Calculated properties

With AM05, we obtain for filled skutterudite Os₄CeP₁₂ a cell volume of 517.1 Å³ and a number of atoms in the cell of 34.

With r2SCAN meta-GGA, we obtain for Y2(CN2)3 (C2/m) a cell volume (Z = 2) of 360.8 Å³.

Calculations on FeB-type ZrGe with GGA-PBEsol yield a cell volume of 146.8 Å³ and a number of formula units Z of 4.

Calculations on Ti₃WO₈ (C222) with SevenNet-0 (machine-learned potential) yield a cell volume (Z = 2) of 294.1 Å³.